First-principles data

[HSE] BaSrZnP2 (space group Cmc21): computed energy gap = 1.32 eV